DFT results

Within SevenNet-l3i5+D3(BJ) (machine-learned potential), a nanosheet of ordered Hf0.6Zr0.4S2 (space group C2/m, no. 12) (2 layers) is found to have an energy of cleavage of 0.40 J/m^2. A nanosheet of SnPb3O4 (space group I4mm, no. 107) (2 layers) was studied in r2SCAN+rVV10, where its energy of cleavage equals 0.48 J/m^2.